Computed values

PBE gives Fe1 Li2 Nb1 O6 (R3) a total magnetic moment per formula unit of 0.00 μB.
HSE06 predicts that Ba2LaBiO6 (C2/m) has a total magnetic moment per formula unit of 0.00 μB.
r2SCAN+rVV10 gives I1 La5 Sb4 (Immm) a total magnetic moment per formula unit of 0.00 μB.
PBEsol gives Fe3Pt12Cu (P4/mmm) (remark: not the ground state) a total magnetic moment per formula unit of 12.34 μB.
r2SCAN+rVV10 gives In1 Mg1 Pd1 Sb3 (Imm2) a total magnetic moment per formula unit of 0.00 μB.
LDA gives Cu3 In1 (Fm-3m) a total magnetic moment per formula unit of 0.00 μB.
r2SCAN gives Cd1 H1 Ti3 (Pm-3m) a total magnetic moment per formula unit of 0.00 μB.
r2SCAN+rVV10 predicts that F6 Hg1 Zn2 (Pbcn) has a total magnetic moment per formula unit of 0.00 μB.
r2SCAN+rVV10 predicts that Ba1 Ni1 O5 Y2 (Immm) (remark: not the ground state) has a total magnetic moment per formula unit of 2.00 μB.
r2SCAN predicts that Fr2UTe3O12 (R-3m) has a total magnetic moment per formula unit of 0.00 μB.
PBEsol predicts that Ge2 Ru3 V1 (P4/mmm) (remark: another spin order may be lower) has a total magnetic moment per formula unit of 0.71 μB.
HSE06 gives Co3 Ni5 (Cmmm) a total magnetic moment per formula unit of 9.57 μB.